Calculated properties

PBEsol+DMFT predicts that RhCo7 in P-6m2 (-2.4% biaxial strain in the (11-20) plane) has a γ of 129.92 mJ/(mol K²).
r2SCAN gives Pd2 Rh1 Sc3 in P4/mmm an E_above_hull of 5 meV atom⁻¹, an atomization energy per atom of 5.25 eV per atom, a DOS at the Fermi level of 0.54 per eV per atom, a band value of the electronic specific heat coefficient of 7.68 mJ/(mol K²) and a crystal density of 7.16 g/cc.
r2SCAN gives full-Heusler Pd$_2$MnSn an E_above_hull of 0.0 meV atom⁻¹, an atomization energy per atom of 4.20 eV per atom, a DOS at the Fermi level of 0.38 per eV per atom, a band value of the electronic specific heat coefficient of 3.56 mJ/(mol K²), a crystal density of 9.84 g/cc and an E$_{form}$ (SOC) of -0.523 eV per atom.
r2SCAN gives RhCuGe in P4/nmm an E_above_hull of 55 meV atom⁻¹, an atomization energy per atom of 4.72 eV per atom, a DOS at the Fermi level of 0.14 per eV per atom, a band value of the electronic specific heat coefficient of 0.99 mJ/(mol K²) and a crystal density of 9.85 g/cc.
r²SCAN+rVV10, harmonic predicts that KCr2Te4 in R-3m has an upper edge divided by lower edge of the lowest-frequency gap in the r2SCAN phonon spectrum (set to 1 without a gap) of 1.3, a zero-point energy E$_{ZP}$ from r2SCAN phonons of 24.0 meV atom⁻¹ and a r2SCAN vibrational entropy at 298 K of 280.0 J/(mol K).
r2SCAN gives B2 O6 Ti1 Zn1 in P2$_1$/c a vibrational contribution to the entropy at 50 K of 6 J/(mol K), a vibrational contribution to the entropy at 100 K of 29 J/(mol K), a vibrational contribution to the entropy at 200 K of 88 J/(mol K), a vibrational contribution to the entropy at 298 K of 143 J/(mol K), a vibrational contribution to the entropy at 600 K of 273 J/(mol K) and a vibrational contribution to the entropy at 1000 K of 388 J/(mol K).
r2SCAN gives Al1 Ca1 in Pmmn an E_above_hull of 0.0 meV atom⁻¹, an atomization energy per atom of 3.13 eV per atom, a DOS at the Fermi level of 0.46 per eV per atom, a band value of the electronic specific heat coefficient of 2.14 mJ/(mol K²) and a crystal density of 2.13 g/cc.
r2SCAN predicts that Ga1 Mg4 Sr5 in P4/mmm has an E_above_hull of 54 meV atom⁻¹, an atomization energy per atom of 1.98 eV per atom, a DOS at the Fermi level of 0.80 per eV per atom, a band value of the electronic specific heat coefficient of 18.8 mJ/(mol K²) and a crystal density of 2.86 g/cc.
r²SCAN+rVV10 gives a-Hf–Mg–O–N (26.1 at.% Hf, 12.9 at.% Mg, 53.1 at.% O and 7.9 at.% N) (remark: a learned potential made the glass) a vibrational entropy at 300 K of 2.35 k_B per atom and a zero-point energy of 68.5 meV atom⁻¹.
PBEsol+DMFT gives Co2HfSi2 in I4/mmm a γ of 7.330 mJ/(mol K²).
PBEsol+DMFT gives Ge3 Hf2 Nb2 in R-3m a γ of 5.887 mJ/(mol K²).
r2SCAN predicts that Ga2 Hf6 Rh1 in P-62m has an E_above_hull of 23 meV atom⁻¹, an atomization energy per atom of 5.98 eV per atom, a DOS at the Fermi level of 0.97 per eV per atom, a band value of the electronic specific heat coefficient of 20.61 mJ/(mol K²), a crystal density of 12.34 g/cc and an E$_{form}$ (SOC) of -0.504 eV per atom.